Calculated properties

## tetragonal lead oxide Pb₃O₄ (space group P4₂/mbc), valence-band holes
r²SCAN + SOC results
thermoelectric power (TEP) at 900 K with doping of 1e+18 per cubic centimetre: 756 μV/K
thermoelectric power (TEP) at 900 K with doping of 1e+19 per cubic centimetre: 560 μV/K
thermoelectric power (TEP) at 900 K with doping of 1e+20 per cubic centimetre: 362 μV/K
thermoelectric power (TEP) at 900 K with doping of 1e+21 per cubic centimetre: 162 μV/K

## orthorhombic bismuth telluride Bi₂Te₃ (space group Fmm2), valence-band holes
r²SCAN + SOC results
remark: The undoped crystal's own electrons and holes change the coefficient by 10 μV/K or more up to 10¹⁹ per cm³ at 300 K, up to 10²⁰ at 600 K and up to 10²⁰ at 900 K, and the second set's often at heavier doping and lower temperature too. Those values, of which some even have their sign reversed, hang on the gap, and on giving electrons and holes the same relaxation time. r2SCAN usually makes a gap too narrow. HSE06 gives these bands a gap of 0.17 eV
thermoelectric power (TEP) at 900 K with doping of 1e+18 per cubic centimetre: -35 μV/K
thermoelectric power (TEP) at 900 K with doping of 1e+20 per cubic centimetre: 150 μV/K
thermoelectric power (TEP) at 900 K with doping of 1e+21 per cubic centimetre: 138 μV/K

## rhombohedral AlTa₃(PO₄)₆ (space group R3), n-type conduction
r²SCAN + SOC results
remark: The electrons are so heavy that they may hop rather than move in bands, which the calculation assumes
thermoelectric power (TEP) at 900 K with doping of 1e+18 per cubic centimetre: -789 μV/K
thermoelectric power (TEP) at 900 K with doping of 1e+19 per cubic centimetre: -591 μV/K
thermoelectric power (TEP) at 900 K with doping of 1e+20 per cubic centimetre: -392 μV/K
thermoelectric power (TEP) at 900 K with doping of 1e+21 per cubic centimetre: -192 μV/K

## cubic ordered MgSe₀.₇₅S₀.₂₅ (space group Pm-3m), n-type conduction
HSE06 + SOC results
thermoelectric power (TEP) at 900 K with doping of 1e+18 per cubic centimetre: -534 μV/K
thermoelectric power (TEP) at 900 K with doping of 1e+19 per cubic centimetre: -341 μV/K
thermoelectric power (TEP) at 900 K with doping of 1e+20 per cubic centimetre: -178 μV/K

## MgSc2HfN4 (space group P2/m), electrons
HSE06 + SOC results
thermoelectric power (TEP) at 900 K with doping of 1e+18 per cubic centimetre: -394 μV/K
thermoelectric power (TEP) at 900 K with doping of 1e+19 per cubic centimetre: -338 μV/K
thermoelectric power (TEP) at 900 K with doping of 1e+20 per cubic centimetre: -162 μV/K

## orthorhombic barium gallium selenide BaGa₂Se₄ (space group Cccm), valence-band holes
r²SCAN + SOC results
thermoelectric power (TEP) at 900 K with doping of 1e+18 per cubic centimetre: 704 μV/K
thermoelectric power (TEP) at 900 K with doping of 1e+19 per cubic centimetre: 506 μV/K
thermoelectric power (TEP) at 900 K with doping of 1e+20 per cubic centimetre: 312 μV/K
thermoelectric power (TEP) at 900 K with doping of 1e+21 per cubic centimetre: 131 μV/K

## tetragonal indium vanadium oxide InVO₄ (space group I4₁/amd), n-type conduction
r²SCAN + SOC results
thermoelectric power (TEP) at 900 K with doping of 1e+18 per cubic centimetre: -793 μV/K
thermoelectric power (TEP) at 900 K with doping of 1e+19 per cubic centimetre: -594 μV/K
thermoelectric power (TEP) at 900 K with doping of 1e+20 per cubic centimetre: -396 μV/K
thermoelectric power (TEP) at 900 K with doping of 1e+21 per cubic centimetre: -201 μV/K

## YAgF4 (space group P4/mmm), electrons
HSE06 + SOC results
thermoelectric power (TEP) at 900 K with doping of 1e+18 per cubic centimetre: -566 μV/K
thermoelectric power (TEP) at 900 K with doping of 1e+19 per cubic centimetre: -368 μV/K
thermoelectric power (TEP) at 900 K with doping of 1e+20 per cubic centimetre: -182 μV/K

## hexagonal potassium gold telluride KAuTe (space group P6₃/mmc), valence-band holes
r²SCAN + SOC results
remark: The undoped crystal's own electrons and holes change the coefficient by 10 μV/K or more up to 10²⁰ per cm³ at 300 K, up to 10²⁰ at 600 K and up to 10²⁰ at 900 K, and the second set's often at heavier doping and lower temperature too. Those values, of which some even have their sign reversed, hang on the overlap, and on giving electrons and holes the same relaxation time. r2SCAN can close a real gap
thermoelectric power (TEP) at 900 K with doping of 1e+18 per cubic centimetre: -59 μV/K
thermoelectric power (TEP) at 900 K with doping of 1e+19 per cubic centimetre: -53 μV/K
thermoelectric power (TEP) at 900 K with doping of 1e+20 per cubic centimetre: 35 μV/K
thermoelectric power (TEP) at 900 K with doping of 1e+21 per cubic centimetre: 79 μV/K

## monoclinic strontium tin oxide Sr₄Sn₄O₁₁ (space group Pm), valence-band holes
r²SCAN + SOC results
remark: The undoped crystal's own electrons and holes change the coefficient by 10 μV/K or more up to 10¹⁹ per cm³ at 600 K and up to 10²⁰ at 900 K, and the second set's often at heavier doping and lower temperature too. Those values, of which some even have their sign reversed, hang on the gap, and on giving electrons and holes the same relaxation time. r2SCAN usually makes a gap too narrow. HSE06 gives these bands a gap of 0.64 eV
thermoelectric power (TEP) at 900 K with doping of 1e+18 per cubic centimetre: -133 μV/K
thermoelectric power (TEP) at 900 K with doping of 1e+19 per cubic centimetre: -51 μV/K
thermoelectric power (TEP) at 900 K with doping of 1e+20 per cubic centimetre: 235 μV/K
thermoelectric power (TEP) at 900 K with doping of 1e+21 per cubic centimetre: 92 μV/K

## CsSn2Br5 (space group I4/mcm), holes
HSE06 + SOC results
thermoelectric power (TEP) at 900 K with doping of 1e+18 per cubic centimetre: 786 μV/K
thermoelectric power (TEP) at 900 K with doping of 1e+19 per cubic centimetre: 588 μV/K
thermoelectric power (TEP) at 900 K with doping of 1e+20 per cubic centimetre: 389 μV/K
thermoelectric power (TEP) at 900 K with doping of 1e+21 per cubic centimetre: 187 μV/K

## Cu2ZnGeTe2S2 (space group C2), electrons
HSE06 + SOC results
thermoelectric power (TEP) at 900 K with doping of 1e+18 per cubic centimetre: -534 μV/K
thermoelectric power (TEP) at 900 K with doping of 1e+19 per cubic centimetre: -366 μV/K
thermoelectric power (TEP) at 900 K with doping of 1e+20 per cubic centimetre: -186 μV/K
thermoelectric power (TEP) at 900 K with doping of 1e+21 per cubic centimetre: -70 μV/K

## tiemannite (HgSe), valence-band holes
HSE06 + SOC results
thermoelectric power (TEP) at 900 K with doping of 1e+18 per cubic centimetre: -49 μV/K
thermoelectric power (TEP) at 900 K with doping of 1e+19 per cubic centimetre: -3 μV/K
thermoelectric power (TEP) at 900 K with doping of 1e+20 per cubic centimetre: 196 μV/K
thermoelectric power (TEP) at 900 K with doping of 1e+21 per cubic centimetre: 113 μV/K

## tetragonal CaC₄O₄ (space group I4₁/amd), n-type conduction
HSE06 + SOC results
thermoelectric power (TEP) at 900 K with doping of 1e+18 per cubic centimetre: -792 μV/K
thermoelectric power (TEP) at 900 K with doping of 1e+19 per cubic centimetre: -593 μV/K
thermoelectric power (TEP) at 900 K with doping of 1e+20 per cubic centimetre: -395 μV/K
thermoelectric power (TEP) at 900 K with doping of 1e+21 per cubic centimetre: -200 μV/K

## tetragonal bismuth copper aluminum selenide BiCu₂AlSe₄ (space group I-42m), valence-band holes
HSE06 + SOC results
thermoelectric power (TEP) at 900 K with doping of 1e+18 per cubic centimetre: 105 μV/K
thermoelectric power (TEP) at 900 K with doping of 1e+19 per cubic centimetre: 184 μV/K
thermoelectric power (TEP) at 900 K with doping of 1e+20 per cubic centimetre: 278 μV/K
thermoelectric power (TEP) at 900 K with doping of 1e+21 per cubic centimetre: 114 μV/K

## orthorhombic yttrium gallium telluride YGaTe₃ (space group Ama2), valence-band holes
HSE06 + SOC results
thermoelectric power (TEP) at 900 K with doping of 1e+18 per cubic centimetre: 476 μV/K
thermoelectric power (TEP) at 900 K with doping of 1e+19 per cubic centimetre: 350 μV/K
thermoelectric power (TEP) at 900 K with doping of 1e+20 per cubic centimetre: 168 μV/K
thermoelectric power (TEP) at 900 K with doping of 1e+21 per cubic centimetre: 68 μV/K

## orthorhombic cesium cadmium gold sulfide CsCdAuS₂ (space group Cmme), n-type conduction
HSE06 + SOC results
thermoelectric power (TEP) at 900 K with doping of 1e+18 per cubic centimetre: -611 μV/K
thermoelectric power (TEP) at 900 K with doping of 1e+19 per cubic centimetre: -414 μV/K
thermoelectric power (TEP) at 900 K with doping of 1e+20 per cubic centimetre: -224 μV/K
thermoelectric power (TEP) at 900 K with doping of 1e+21 per cubic centimetre: -73 μV/K

## orthorhombic TaO₂F (space group Imma), valence-band holes
HSE06 + SOC results
thermoelectric power (TEP) at 900 K with doping of 1e+18 per cubic centimetre: 800 μV/K
thermoelectric power (TEP) at 900 K with doping of 1e+19 per cubic centimetre: 602 μV/K
thermoelectric power (TEP) at 900 K with doping of 1e+20 per cubic centimetre: 404 μV/K
thermoelectric power (TEP) at 900 K with doping of 1e+21 per cubic centimetre: 208 μV/K

## rhombohedral Al₃O₃(PO₄) (space group R3m), n-type conduction
HSE06 + SOC results
thermoelectric power (TEP) at 900 K with doping of 1e+18 per cubic centimetre: -528 μV/K
thermoelectric power (TEP) at 900 K with doping of 1e+19 per cubic centimetre: -332 μV/K
thermoelectric power (TEP) at 900 K with doping of 1e+20 per cubic centimetre: -151 μV/K

## monoclinic Al(SO₄)(OH) (space group C2/c), n-type conduction
HSE06 + SOC results
thermoelectric power (TEP) at 900 K with doping of 1e+18 per cubic centimetre: -543 μV/K
thermoelectric power (TEP) at 900 K with doping of 1e+19 per cubic centimetre: -346 μV/K
thermoelectric power (TEP) at 900 K with doping of 1e+20 per cubic centimetre: -162 μV/K

## GeSb4S7 (space group P21/m), electrons
HSE06 + SOC results
thermoelectric power (TEP) at 900 K with doping of 1e+18 per cubic centimetre: -585 μV/K
thermoelectric power (TEP) at 900 K with doping of 1e+19 per cubic centimetre: -387 μV/K
thermoelectric power (TEP) at 900 K with doping of 1e+20 per cubic centimetre: -196 μV/K
thermoelectric power (TEP) at 900 K with doping of 1e+21 per cubic centimetre: -65 μV/K

## defect chalcopyrite ZnGa₂Se₄, valence-band holes
r²SCAN + SOC results
thermoelectric power (TEP) at 900 K with doping of 1e+18 per cubic centimetre: 714 μV/K
thermoelectric power (TEP) at 900 K with doping of 1e+19 per cubic centimetre: 516 μV/K
thermoelectric power (TEP) at 900 K with doping of 1e+20 per cubic centimetre: 322 μV/K
thermoelectric power (TEP) at 900 K with doping of 1e+21 per cubic centimetre: 152 μV/K

## InAl2Sb3 (space group Cc), holes
r²SCAN + SOC results
remark: The undoped crystal's own electrons and holes change the coefficient by 10 μV/K or more up to 10¹⁸ per cm³ at 900 K, and the second set's often at heavier doping and lower temperature too. Those values hang on the gap, and on giving electrons and holes the same relaxation time. r2SCAN usually makes a gap too narrow. HSE06 gives these bands a gap of 1.39 eV
thermoelectric power (TEP) at 900 K with doping of 1e+18 per cubic centimetre: 577 μV/K
thermoelectric power (TEP) at 900 K with doping of 1e+19 per cubic centimetre: 392 μV/K
thermoelectric power (TEP) at 900 K with doping of 1e+20 per cubic centimetre: 208 μV/K
thermoelectric power (TEP) at 900 K with doping of 1e+21 per cubic centimetre: 81 μV/K

## ferruccite (NaBF₄), valence-band holes
r²SCAN + SOC results
remark: The holes are so heavy that they may hop rather than move in bands, which the calculation assumes
thermoelectric power (TEP) at 900 K with doping of 1e+18 per cubic centimetre: 923 μV/K
thermoelectric power (TEP) at 900 K with doping of 1e+19 per cubic centimetre: 725 μV/K
thermoelectric power (TEP) at 900 K with doping of 1e+20 per cubic centimetre: 526 μV/K
thermoelectric power (TEP) at 900 K with doping of 1e+21 per cubic centimetre: 328 μV/K